Calculated properties

| formula | symmetry | functional | result |
|---|---|---|---|
| tetragonal CsSr3Pd8Ge2As6 | P4/mmm, No. 123 | DFT (PBEsol) | unit-cell volume 416.4 Å³; number of atoms in the cell 20 |
| tetragonal Pb3Hf2SnO9 | P4mm, No. 99 | DFT (PBEsol) | unit cell volume 208.8 Å³; number of atoms in the cell 15 |
| tetragonal ZrOTe | P4/nmm, No. 129 | HSE06+D3 | conventional cell volume (Z = 2) 118.6 Å³ |
| orthorhombic CsKS2 | Imm2, No. 44 | DFT (PBEsol) | conventional cell volume 296.6 Å³; number of formula units Z 2; volume per atom 37.08 Å³ |